First-principles data

We ran HSE06 hybrid DFT on the point defect H_i in amorphous Al3NO3 (averaged over sites, E_F = E_VBM, relative to H2 molecules) (remark: this method failed its lab check in oxides; a learned potential made the glass; the carrier often lies away from the defect) and found that its ΔE_f (charge state 0) is 2.01 eV. We ran r2SCAN meta-GGA on the point defect Ge_Hf in amorphous HfSiO4 (site average at E_F = E_v, reservoirs: elemental Ge and hcp Hf metal) (remark: the same calculation in HSE06 failed its lab check; a learned potential made the glass) and found that its ΔE_f (charge state +1) is 6.41 eV, its ΔE_f (charge state 0) is 6.43 eV, its ΔE_f (charge state -1) is 9.59 eV and its ΔE_f (charge state -2) is 12.18 eV. We ran r2SCAN meta-GGA on the point defect Tl_Al in amorphous Al2O3 (average over sites, Fermi level at the valence band maximum, relative to hcp Tl and fcc Al metals) (remark: the same calculation in HSE06 failed its lab check; a learned potential made the glass) and found that its ΔE_f (charge state +1) is 6.89 eV, its ΔE_f (charge state 0) is 6.91 eV, its ΔE_f (charge state -1) is 9.25 eV and its ΔE_f (charge state -2) is 10.93 eV.